Calculated properties

Q: What does MACE-MPA-0 (machine-learned potential) give for W4Ag in I4/mmm?
A: The volume of the conventional unit cell is 163.6 Å³ and the number of formula units Z is 2.

Q: What does PET-OMat-S (machine-learned potential) give for Ta3Cu2 in I4/mmm?
A: The volume of the conventional unit cell is 158.7 Å³ and the number of atoms in the cell is 10.

Task: estimate the MACE-MPA-0 (machine-learned potential) result for CaZrO3 in R-3c.
Answer: volume of the conventional unit cell (hexagonal axes) 408.9 Å³, number of formula units Z 6 and volume per atom 13.63 Å³

Task: estimate the r²SCAN result for ScGaAl2N4 in P4mm.
Answer: volume of the conventional unit cell 75.67 Å³, number of formula units Z 1 and volume per atom 9.458 Å³

Q: What does r²SCAN give for CrGa4Ge in C2/m?
A: The volume of the conventional unit cell is 2660 Å³, the number of formula units Z is 24 and the volume per atom is 18.47 Å³.

Q: What does GGA-PBE give for B2 ScPt in Pm-3m?
A: The volume of the conventional unit cell is 36.06 Å³, the number of formula units Z is 1 and the volume per atom is 18.03 Å³.

Task: estimate the HSE result for ordered TiP0.5Sb0.5 in P63/mmc, No. 194.
Answer: volume of the conventional unit cell (8 atoms) 140.9 Å³

Q: What does rev-vdW-DF2 give for PbSSeZn in Amm2, No. 38?
A: The volume of the conventional unit cell (8 atoms) is 187.8 Å³ and the volume per atom is 23.48 Å³.

Q: What does PBE+D3(BJ) give for MoS2Se2W in P3m1, No. 156?
A: The volume of the conventional unit cell is 110.7 Å³, the number of formula units Z is 1 and the volume per atom is 18.45 Å³.

Task: estimate the PET-OMat-S+D3(BJ) (machine-learned potential) result for HfPt2S2Se4 in Cm.
Answer: volume of the conventional unit cell 375.9 Å³ and number of formula units Z 2

Q: What does PET-OMAD-S (machine-learned potential) give for PtSeTe in P-3m1, No. 164?
A: The volume of the conventional unit cell is 131.5 Å³ and the number of atoms in the cell is 6.

Task: estimate the r²SCAN result for Mn5SiV4 in P4/mmm, No. 123.
Answer: volume of the conventional unit cell 130.8 Å³ and number of formula units Z 1